Calculated properties

TiMnPt2 (I4/mmm) by r2SCAN, harmonic → ratio of the lowest phonon gap's upper edge to its lower (1 if there is no gap) by r2SCAN 1, zero-point energy by r2SCAN 29.2 meV per atom, vibrational entropy at 298 K by r2SCAN 139.2 J/(mol K)
Ba2Sn2Bi (Cmmm) by r2SCAN, harmonic → ratio of the lowest phonon gap's upper edge to its lower (1 if there is no gap) by r2SCAN 1.28, zero-point energy by r2SCAN 14.2 meV per atom, vibrational entropy at 298 K by r2SCAN 262.5 J/(mol K)
TaN (Pm) by r2SCAN, harmonic → ratio of the lowest phonon gap's upper edge to its lower (1 if there is no gap) by r2SCAN 1.73, zero-point energy by r2SCAN 72.6 meV per atom, vibrational entropy at 298 K by r2SCAN 35.2 J/(mol K); vs experiment: TaN (hexagonal): standard entropy 10.2 cal/(mol K) (298 K)
Mn2Co3Si (P-3m1) by r2SCAN, harmonic → ratio of the lowest phonon gap's upper edge to its lower (1 if there is no gap) by r2SCAN 1, zero-point energy by r2SCAN 47.2 meV per atom, vibrational entropy at 298 K by r2SCAN 134.4 J/(mol K)
ScF3 (P6322) by r2SCAN, harmonic → ratio of the lowest phonon gap's upper edge to its lower (1 if there is no gap) by r2SCAN 1.14, zero-point energy by r2SCAN 53.9 meV per atom, vibrational entropy at 298 K by r2SCAN 92.0 J/(mol K); vs experiment: ScF3 (Pm-3m): standard entropy 92 J/(mol K) (298 K)
Bi3SbSe6 (P21/m) by r2SCAN+rVV10, harmonic → ratio of the lowest phonon gap's upper edge to its lower (1 if there is no gap) by r2SCAN 1.03, zero-point energy by r2SCAN 19.6 meV per atom, vibrational entropy at 298 K by r2SCAN 458 J/(mol K)
SrSi6N8 (Imm2) by r2SCAN, harmonic → ratio of the lowest phonon gap's upper edge to its lower (1 if there is no gap) by r2SCAN 1.04, zero-point energy by r2SCAN 104.4 meV per atom, vibrational entropy at 298 K by r2SCAN 184 J/(mol K)
AcNi2 (Fd-3m) by r2SCAN, harmonic → ratio of the lowest phonon gap's upper edge to its lower (1 if there is no gap) by r2SCAN 1, zero-point energy by r2SCAN 21.5 meV per atom, vibrational entropy at 298 K by r2SCAN 127.5 J/(mol K)